CuZnSb (F-43m) was studied in r²SCAN, where its conventional cell volume equals 240.2 Å³, its number of formula units Z equals 4 and its volume per atom equals 20.02 Å³. strontium aluminum chloride (SrAl<sub>2</sub>Cl<sub>8</sub>) (C2/c, monoclinic) was studied in r2SCAN+rVV10, where its conventional cell volume (Z = 4) equals 1250 Å³. rubidium actinium uranium selenide (Rb<sub>2</sub>AcUSe<sub>4</sub>) (R-3m, rhombohedral) was studied in GGA-PBE, where its conventional cell volume (hexagonal axes) equals 829.4 Å³, its number of atoms in the cell equals 24 and its volume per atom equals 34.56 Å³. MgAl<sub>2</sub>SiO<sub>6</sub> (P2<sub>1</sub>/c, monoclinic) was studied in r²SCAN, where its conventional cell volume (Z = 8) equals 796.8 Å³. gadolinium niobium oxide (GdNb<sub>2</sub>O<sub>6</sub>) (P-1, triclinic) was studied in r2SCAN+rVV10, where its conventional cell volume (18 atoms) equals 245.5 Å³ and its volume per atom equals 13.64 Å³. CaTlO6I (P312) was studied in r²SCAN, where its conventional cell volume (Z = 1) equals 127.1 Å³. Within r²SCAN, Ca5Y2Ge2Si8 (Amm2) is found to have a conventional cell volume of 731.7 Å³ and a number of formula units Z of 2. MnCo2Al (Fm-3m) was studied in GGA-PBEsol, where its conventional cell volume equals 178.0 Å³ and its number of atoms in the cell equals 16. hafnium lead oxide (Hf<sub>3</sub>PbO<sub>8</sub>) (P-43m, cubic) was studied in r²SCAN, where its conventional cell volume (Z = 1) equals 136.2 Å³. Within r²SCAN, CaTiNbIr<sub>2</sub> intermetallic (I-4m2, tetragonal) is found to have a conventional cell volume (10 atoms) of 200.2 Å³ and a volume per atom of 20.02 Å³. alpha-SnSe was studied in rev-vdW-DF2, where its conventional cell volume equals 218.9 Å³ and its number of formula units Z equals 4. Within GGA-PBE, GeSc<sub>2</sub>S<sub>2</sub>Te<sub>2</sub> (I-4m2, tetragonal) is found to have a conventional cell volume (Z = 2) of 347.5 Å³. Zn4HfZr3O12 (R3) was studied in GGA-PBEsol, where its conventional cell volume (hexagonal axes) equals 693.9 Å³ and its number of atoms in the cell equals 60. Au<sub>3</sub>SbSeTe<sub>3</sub> (R3m, rhombohedral) was studied in DFT-LDA, where its conventional cell volume (hexagonal axes, 24 atoms) equals 588.7 Å³ and its volume per atom equals 24.53 Å³. Within GGA-PBE, Ti2Sn (I4/mmm) is found to have a conventional cell volume (Z = 4) of 231.8 Å³. Within r²SCAN, Mn<sub>3</sub>RuAl<sub>4</sub> intermetallic (Pmma, orthorhombic) is found to have a conventional cell volume of 219.8 Å³ and a number of formula units Z of 2. Within r2SCAN+D3(BJ), magnesium aluminum lead oxide (MgAl<sub>2</sub>PbO<sub>6</sub>) (P-3m1, trigonal) is found to have a conventional cell volume (10 atoms) of 113.2 Å³. Within GGA-PBEsol, Ba<sub>2</sub>MgBi<sub>2</sub> intermetallic (Ibam, orthorhombic) is found to have a conventional cell volume of 771.3 Å³ and a number of atoms in the cell of 20. Within r²SCAN, Lu<sub>4</sub>V<sub>4</sub>GeSi<sub>3</sub> (Amm2, orthorhombic) is found to have a conventional cell volume of 429.6 Å³, a number of atoms in the cell of 24 and a volume per atom of 17.90 Å³. lithium bismuth hafnium oxide (LiBiHf<sub>2</sub>O<sub>6</sub>) (R3, rhombohedral) was studied in SevenNet-0 (machine-learned potential), where its conventional cell volume (hexagonal axes) equals 395.4 Å³ and its number of atoms in the cell equals 30. calcium chromium fluoride (Ca<sub>26</sub>CrF<sub>54</sub>) (Immm, orthorhombic) was studied in r²SCAN, where its conventional cell volume equals 2161 Å³ and its number of formula units Z equals 2. Within r²SCAN, AgAl<sub>2</sub>Te<sub>3</sub>I (Cm, monoclinic) is found to have a conventional cell volume (Z = 2) of 472.6 Å³ and a volume per atom of 33.76 Å³. lead iron niobium oxide (Pb<sub>2</sub>FeNbO<sub>6</sub>) (P4/mmm, tetragonal) was studied in r²SCAN, where its conventional cell volume (Z = 1) equals 128.4 Å³. Ca<sub>2</sub>InNi<sub>2</sub> intermetallic (Immm, orthorhombic) was studied in vdW-DF-cx, where its conventional cell volume (Z = 2) equals 203.4 Å³.